With r2SCAN+U, we obtain for triclinic CaLaFeWO6 (P1) (remark: without LO-TO splitting) a maximum zone-center phonon frequency (no LO-TO splitting) of 764 1/cm.
With r2SCAN and r2SCAN+rVV10, we obtain for ZnBeTe2 (Pmn21) (remark: signs depend on the cell's orientation) an ionic contribution to the Pockels coefficient r33 of 0.33 pm/V, an ionic contribution to the Pockels coefficient r23 of 0.06 pm/V, an ionic contribution to the Pockels coefficient r13 of 0.04 pm/V, an ionic contribution to the Pockels coefficient r42 of -0.04 pm/V and an ionic contribution to the Pockels coefficient r51 of -0.04 pm/V.
Calculations on Rb2KFeF6 (Fm-3m) with r2SCAN+U (remark: the magnetic order is undecided) yield a maximum atomic magnetic moment μ_max of 4.09 μ_B, a net magnetization of 0.33 T and an E(lowest non-FM order) − E(FM) of 0.0 meV per magnetic atom.
With DFT-r2SCAN, we obtain for HfZnGe (P4/nmm) an imaginary dielectric function ε2 (interband only) at 0.5 eV of 44, an imaginary dielectric function ε2 (interband only) at 0.75 eV of 37, an imaginary dielectric function ε2 (interband only) at 1 eV of 30, an imaginary dielectric function ε2 (interband only) at 1.25 eV of 26, an imaginary dielectric function ε2 (interband only) at 1.5 eV of 23 and an imaginary dielectric function ε2 (interband only) at 2 eV of 19.
Calculations on anatase-type tin dioxide with DFT-r2SCAN yield a ΔE relative to Pnma of -84.78 meV atom⁻¹.
Calculations on Fe2B (001) (I4/mcm) grown on CdCN2 (01-12) (R-3m) with r2SCAN+rVV10 yield a shortest film–substrate distance of 1.49 angstrom and an interface dipole potential of 2.24 eV.
With MACE-MPA-0 (machine-learned potential), we obtain for C11b Cr2Al (I4/mmm) a mean atomic volume of 12.8 Å³/atom.
With MS2, we obtain for CS2 (P42/mnm) (at 1.5 GPa) an average electron effective mass of 0.95 mₑ.